Computed values

At the r2SCAN level, the neutral $\mathrm{Va_{Al}}$ defect in AlLaCa$_2$N (No. 123) (cell size N$_{atoms}$ = 30) shows a mean density of states in a window of roughly ±0.4 eV centred on E$_F$ of 0.591 states/eV per atom. At the r2SCAN level, AlAu$_5$ (No. 65) shows an aluminum electric field gradient (V$_{zz}$) of 0.48 ×10²¹ V/m², an Al-site field-gradient asymmetry parameter of 0.34, an Al NQCC (absolute value) of 1.70 MHz and a highest Al NQR frequency of 0.500 MHz. According to HSE06, CrTi$_2$CN$_2$ (No. 42) (pressure: 8 GPa) has a total magnetic moment per atom of 0.00 μB per atom. According to r2SCAN, CdCs$_2$P$_2$O$_7$ (No. 62) has an average partial charge on cesium by Bader partitioning of 0.90 e, an average partial charge on cadmium by Bader partitioning of 1.42 e, an average partial charge on phosphorus by Bader partitioning of 3.85 e and an average partial charge on oxygen by Bader partitioning of -1.56 e. According to r²SCAN, with independent particles, BiSc2O2 (I4/mmm) has an imaginary part of the film's refractive index at 365 nm of 1.63 and a film refractive index at 365 nm of 2.92. At the r²SCAN+rVV10 level, cubic RbGeI$_3$ shows a ⟨V$_{Bader}$⟩(Rb) of 33.4 Å3, a ⟨V$_{Bader}$⟩(Ge) of 18.3 Å3 and a ⟨V$_{Bader}$⟩(I) of 49.4 Å3. At the PBEsol+DMFT at 600 K with a fixed double counting, paramagnetic level, BeNi$_3$Si$_4$ (No. 166) shows a DMFT spectral gap in the paramagnetic state of 0.0 eV, a DMFT mass enhancement of 1.06, a γ$_{DMFT}$ per f.u. of 6.3 mJ/(mol K²), a highest DMFT-calculated instantaneous local moment along the quantization axis of 0.97 μ_B and a largest long-lived local moment along one axis in paramagnetic DMFT of 0.02 μ_B. According to MACE-MPA-0 (machine-learned potential), AlTa$_2$ZrC$_2$ (No. 186) has a lowest Γ-point phonon frequency excluding acoustic modes (imaginary reported as negative) of 44.12 cm-1. According to r²SCAN+rVV10, AuTlBr$_3$ (No. 36) has a Tl-6s N(E$_F$) per eV per Tl atom of 0.002, a Tl-6p N(E$_F$) per eV per Tl atom of 0.004, an Au-5d N(E$_F$) per eV per Au atom of 0.16 and a Br-4p N(E$_F$) per eV per Br atom of 0.11. According to r²SCAN+U, FeSO3 (R-3) (at 300 K) has a cubic force at classical thermal amplitudes (% of harmonic) of 15, a percent of heat-carrying phonon scattering due to four-phonon processes of 7 and a tunnelling contribution as a percentage of thermal conductivity of 22. According to r2SCAN, the (001) facet of Cu$_3$Sr$_2$O$_4$Cl$_2$ (No. 139) has a surface formation energy of 0.48 J/m^2. At the rVV10 level, RhZrHf$_2$ (No. 123) (+0.8% [110] uniaxial strain) shows a mean density of states in a window of roughly ±0.2 eV centred on E$_F$ of 0.991 states/eV per atom, a mean Fermi velocity ⟨v$_F$⟩ of 3.325 10⁵ m/s, an energy relative to the unstrained structure of 0.496 meV/atom and a σ$_{uniaxial}$ (tensile > 0) of 0.988 GPa.